Calculated properties

r2SCAN run on D022 Pd3V finished: net magnetization = 0.0 μB per atom
HSEsol run on Sr2PI (Fd-3m) finished: net magnetization = 0.0 μB per atom